DFT results

r2SCAN meta-GGA gives rhombohedral Ba4Pd3 [R-3m] an enthalpy of formation of -0.49 eV/atom.

r2SCAN meta-GGA predicts that tetragonal AgCuCdGeSe4 [I-4] has an enthalpy of formation of -0.39 eV/atom.